Simulation summary

1. Cu3NbTeSe3 [R3m], at a temperature of 600 K: r2SCAN meta-GGA upper cut-off frequency enclosing 50% of the integrated spectral thermal conductivity κ(ω) for 100 nm grains 42 1/cm, upper cut-off frequency enclosing 90% of the integrated spectral thermal conductivity κ(ω) for 100 nm grains 75 1/cm
2. SrLa3Mn3CrO12 [R3], at a temperature of 600 K: r²SCAN+U upper cut-off frequency enclosing 50% of the integrated spectral thermal conductivity κ(ω) for 100 nm grains 106 1/cm, upper cut-off frequency enclosing 90% of the integrated spectral thermal conductivity κ(ω) for 100 nm grains 443 1/cm
3. Na2YbGeO4 [I-42m], at a temperature of 300 K: r2SCAN meta-GGA upper cut-off frequency enclosing 50% of the integrated spectral thermal conductivity κ(ω) for 100 nm grains 65 1/cm, upper cut-off frequency enclosing 90% of the integrated spectral thermal conductivity κ(ω) for 100 nm grains 185 1/cm
4. Ba2FeInO5 [Cmc21], at a temperature of 300 K: r²SCAN+U upper cut-off frequency enclosing 50% of the integrated spectral thermal conductivity κ(ω) for 100 nm grains 59 1/cm, upper cut-off frequency enclosing 90% of the integrated spectral thermal conductivity κ(ω) for 100 nm grains 185 1/cm
5. LaAl(PO4)2 [P-3], at 600 K: r2SCAN meta-GGA upper cut-off frequency enclosing 50% of the integrated spectral thermal conductivity κ(ω) for 100 nm grains 191 1/cm, upper cut-off frequency enclosing 90% of the integrated spectral thermal conductivity κ(ω) for 100 nm grains 554 1/cm
6. Ca2ZnO3 [Cmc21], at a temperature of 300 K: r2SCAN meta-GGA upper cut-off frequency enclosing 50% of the integrated spectral thermal conductivity κ(ω) for 100 nm grains 93 1/cm, upper cut-off frequency enclosing 90% of the integrated spectral thermal conductivity κ(ω) for 100 nm grains 223 1/cm
7. HfTiSi2O8 [I-4m2], at a temperature of 600 K: r2SCAN meta-GGA upper cut-off frequency enclosing 50% of the integrated spectral thermal conductivity κ(ω) for 100 nm grains 111 1/cm, upper cut-off frequency enclosing 90% of the integrated spectral thermal conductivity κ(ω) for 100 nm grains 402 1/cm
8. Ba2Ta2O7 [Cmcm], at 300 K: r2SCAN meta-GGA upper cut-off frequency enclosing 50% of the integrated spectral thermal conductivity κ(ω) for 100 nm grains 112 1/cm, upper cut-off frequency enclosing 90% of the integrated spectral thermal conductivity κ(ω) for 100 nm grains 358 1/cm